DFT results

NbPdGa [P63/mmc] was studied in GGA-PBEsol (remark: without LO-TO splitting), where its ω_max(Γ) equals 234 cm-1.
YWB4 [Pbam] was studied in r²SCAN (remark: without LO-TO splitting), where its ω_max(Γ) equals 876 cm-1.
(HNO3)(XeF2) [Pnma] was studied in r2SCAN+rVV10 (remark: without LO-TO splitting), where its ω_max(Γ) equals 3312 cm-1.
TiW2Al5 [P4/mmm] was studied in EAM (force field) (remark: without LO-TO splitting), where its ω_max(Γ) equals 282 cm-1.